DFT results

DFT-r2SCAN run on cubic Sn₃Y₄ (I4̄3d, cubic) finished: ΔE_hull = 0.0 meV atom⁻¹, cohesive energy (E_coh) = 4.64 eV per atom, density of states at the Fermi energy = 0.10 per eV per atom, bare electronic specific heat coefficient γ = 1.61 mJ/(mol K²), D_calc = 5.88 g/cc, SOC-corrected formation energy = -0.890 eV per atom